formula & space group & method & remark & result \\
\hline
Sc3Mg & P63/mmc & r2SCAN & - & energy above hull 34 meV/atom; cohesive energy 3.44 eV/atom; states at Fermi level 1.21 per eV per atom; unenhanced Sommerfeld coefficient 11.44 mJ/(mol K²); density 2.72 g/cm³ \\
amorphous NiZr & - & r2SCAN & a learned potential made the glass & vibrational entropy at 300 K 4.33 k_B per atom; zero-point energy 28.2 meV/atom \\